## orthorhombic Hf2ZrO6 (space group Pbcn)
HSE06 results
magnetic moment: 0.00 μB per formula unit